{"formula": "Au3AgLa2", "sg": "Imm2", "xc": "r²SCAN", "distance to the convex hull [meV atom⁻¹]": 51, "cohesive energy of the solid [eV atom⁻¹]": 4.21, "total density of states (TDOS) at E_F [per eV per atom]": 0.49, "γ_band [mJ/(mol K²)]": 6.96, "ρ_calc [g/cm3]": 10.65, "heat of formation with spin-orbit effects included [eV atom⁻¹]": -0.725}
{"formula": "CeFeRhSi2", "sg": "I-4m2", "xc": "r²SCAN", "distance to the convex hull [meV atom⁻¹]": 15, "cohesive energy of the solid [eV atom⁻¹]": 5.49, "total density of states (TDOS) at E_F [per eV per atom]": 0.67, "γ_band [mJ/(mol K²)]": 7.85, "ρ_calc [g/cm3]": 7.19}